Calculated properties

Within r²SCAN+rVV10 shifted to the HSE06 gap, Na$_{3}$Ag$_{3}$MgBr$_{8}$ (R$\bar{3}$m) is found to have an onset of direct absorption at 1 per μm of 4.61 eV, a calculated onset above band gap of 0.80 eV, an onset of direct absorption at 10 per μm of 5.37 eV, a direct absorption at 589 nm of 0.00 per μm and an efficiency of an ideal solar cell 0.5 μm thick by direct absorption of 0.0 %.
Within DFT-r2SCAN, Cd$_{2}$GeSiAs$_{4}$ (I$\bar{4}$) is found to have a lowest optical phonon at the zone centre (negative if imaginary) of 48.79 cm⁻¹, a mean lattice thermal conductivity at 300 K of 7.161 W/(m K), a lattice thermal conductivity across the c axis at 300 K of 7.361 W/(m K), a lattice thermal conductivity along the c axis at 300 K of 6.762 W/(m K) and a mean lattice thermal conductivity at 300 K with a single isotope of each element of 7.264 W/(m K).
LuFeO3 (R-3c) was studied in HSE12s, where its magnetic moment equals 1.00 μB per atom. When LuFeO3 (orthoferrite, Pnma) is measured, the saturation moment per atom is 0.0108 μB (in a saturating field, weak ferromagnetic moment of canted antiferromagnet).
Ta$_{2}$Rh$_{3}$Pt$_{4}$ (C2/m) was studied in DFT-r2SCAN, where its bulk modulus equals 280 GPa.